Calculated properties

Q: What does r2SCAN give for Sr3Al3TaSi2O14 (No. 150) (remark: without LO-TO splitting)?
A: The top optical phonon is 1001 cm⁻¹.

Q: What does r2SCAN give for InAlN2 (No. 160) (+1.6% biaxial strain in the (10-10) plane) (remark: without LO-TO splitting)?
A: The top optical phonon is 707 cm⁻¹.

Q: What does r2SCAN give for K4UO2(PO4)2 (No. 137) (remark: without LO-TO splitting)?
A: The top optical phonon is 1120 cm⁻¹.

Q: What does PBEsol give for Ag2Si (No. 166) (remark: without LO-TO splitting)?
A: The top optical phonon is 340 cm⁻¹.

Task: estimate the MACE-MPA-0 (machine-learned potential) result for TiHfIn (No. 129) (remark: without LO-TO splitting).
Answer: top optical phonon 193 cm⁻¹

Q: What does HSE06 give for Cd3N2 (No. 164) (on the lattice of Ca3N2) (remark: without LO-TO splitting)?
A: The top optical phonon is 269 cm⁻¹.

Task: estimate the rVV10 result for Sn2TeSe6 (No. 12) (remark: without LO-TO splitting).
Answer: top optical phonon 221 cm⁻¹

Task: estimate the PBEsol result for CoPtAs (No. 216) (remark: without LO-TO splitting).
Answer: top optical phonon 237 cm⁻¹

Q: What does SevenNet-0 (machine-learned potential) give for ZnNi2In (No. 123) (remark: without LO-TO splitting)?
A: The top optical phonon is 224 cm⁻¹.

Task: estimate the HSE06 result for AgCd2InS4 (No. 121) (remark: without LO-TO splitting).
Answer: top optical phonon 318 cm⁻¹

Q: What does SevenNet-0 (machine-learned potential) give for In3N2P (No. 156) (+1% uniaxial strain along [11-20]) (remark: without LO-TO splitting)?
A: The top optical phonon is 477 cm⁻¹.

Q: What does SevenNet-0 (machine-learned potential) give for U2Fe3Al (No. 194) (remark: doubtful: it relaxed to a cell whose proportions differ from the given one's by over 8%; without LO-TO splitting)?
A: The top optical phonon is 338 cm⁻¹.

Task: estimate the PET-OMAD-S (machine-learned potential) result for InAlS3 (No. 155) (remark: without LO-TO splitting).
Answer: top optical phonon 368 cm⁻¹

Q: What does HSE06 give for SrGeN2O8 (C2/m) (remark: without LO-TO splitting)?
A: The top optical phonon is 1151 cm⁻¹.

Q: What does r²SCAN+D3(BJ)-ATM give for BaBiPO6 (No. 149) (remark: without LO-TO splitting)?
A: The top optical phonon is 717 cm⁻¹.

Task: estimate the r²SCAN+rVV10 result for Ni2SbTe2 (No. 194) (remark: without LO-TO splitting).
Answer: top optical phonon 225 cm⁻¹